Simulation summary

domeykite (Cu3As) | DFT-r2SCAN | incompressibility 113 GPa
K2NaSbO4 [I-4, tetragonal] | DFT-PBEsol | incompressibility 27 GPa
InGa2Cl7 [Pna21, orthorhombic] | r2SCAN+rVV10 | incompressibility 14 GPa
Ni5Co5Cu [Cm, monoclinic] | MACE-MPA-0 (machine-learned potential) | incompressibility 207 GPa
Co5Si [Pmmn, orthorhombic] | DFT-r2SCAN | incompressibility 192 GPa
Y3GeSe2 [Immm, orthorhombic] | DFT-r2SCAN | incompressibility 76 GPa
ScAg2In [Fm-3m] | DFT-r2SCAN | incompressibility 96 GPa
Sr3Pd6Ga2 [Im-3m] | DFT-r2SCAN | incompressibility 78 GPa
Mg4Te3Se [P-43m, cubic] | DFT-PBEsol | incompressibility 39 GPa
K2Zn2ZrS5 [C2/m, monoclinic] | DFT-r2SCAN | incompressibility 34 GPa
Zn7HgSe7Te [P3m1, trigonal] | Stillinger-Weber (force field) | incompressibility 69 GPa
YCuO3 [Pm-3m] | DFT-r2SCAN | incompressibility 205 GPa